Calculated properties

Within r2SCAN meta-GGA, La2GaSn (space group No. 11) is found to have a number of electrons in occupied 4p states per Ga atom of 2.2, a barycentre of the filled part of the Ga 4p band referenced to the Fermi energy of -1.63 eV, a number of electrons in occupied 5s states per Sn atom of 1.3, a barycentre of the filled part of the Sn 5s band referenced to the Fermi energy of -7.26 eV, a number of electrons in occupied 5p states per Sn atom of 2.8 and a barycentre of the filled part of the Sn 5p band referenced to the Fermi energy of -1.97 eV.

BaIn2As2 (space group No. 11) was studied in r²SCAN+rVV10, where its elastic stiffness C46 equals 1.6 GPa.

Within r²SCAN+rVV10, amorphous In48Sn25Ga18Al9 oxide (remark: a learned potential made the glass) is found to have a volumetric mass density of 6.26 g/cm3.

Within HSE06 hybrid DFT, Na6CrH8 (space group No. 225) is found to have a calculated energy gap for one spin direction of 4.80 eV.

Sc2OsAg (space group No. 123) was studied in DFT-LDA, where its density of states N(E) averaged over approximately EF ± 0.2 eV equals 0.486 states/eV per atom and its average band velocity magnitude at EF equals 5.325 10⁵ m/s.

YCo (space group No. 141) was studied in r2SCAN meta-GGA, where its E_f equals -0.08 eV atom⁻¹.

Within r²SCAN+rVV10, K2CeEr2S6 (space group No. 12) is found to have a VB1–VB2 splitting of 0.00 eV.

Within r2SCAN meta-GGA, Ca2Ru2Al (space group No. 71) is found to have a L* value of 79, a redness (a*) of -1, a yellowness (b*) of 6 and a C* of 6.

Within r2SCAN meta-GGA, Ni2GeP (space group No. 62) is found to have a DOS(EF) of 0.30 per eV per atom.

amorphous Ta43Zr35La22 oxide was studied in r²SCAN+rVV10 (remark: a learned potential made the glass), where its ε∞ equals 4.51 and its static dielectric constant equals 24.8.

Mg vacancy in CaMg3SiN4 (space group I41/a) (site 16f at 0.02 0.09 0.06, in the growth that favours it most) was studied in r²SCAN with HSE06 band edges, where its formation energy (EF = Eg/2) equals 2.69 eV.

NiMnO2(OH) (space group No. 36) was studied in r2SCAN meta-GGA, where its total magnetic moment per atom equals 0.00 μB/atom.

AlSiP (space group No. 160) was studied in r2SCAN meta-GGA, where its modulus of rigidity (G) equals 55 GPa and its modulus of elasticity in tension equals 138 GPa.

Interstitial Si in CdSiP2 (space group I-42d) was studied in r²SCAN with HSE06 band edges (remark: further charges may be stable), where its no. of unpaired electrons for defect charge +4 equals 0.00, its no. of unpaired electrons for defect charge +3 equals 1, its no. of unpaired electrons for defect charge +2 equals 0.00 and its no. of unpaired electrons for defect charge 0 equals 0.00.

The (211) surface of W3Mo (space group Fm-3m) was studied in r2SCAN meta-GGA, where its specific surface energy equals 3.57 J/m².

Within r2SCAN meta-GGA, La4P3S (space group No. 65) is found to have a modulus of rigidity (G) of 47 GPa and a modulus of elasticity in tension of 118 GPa.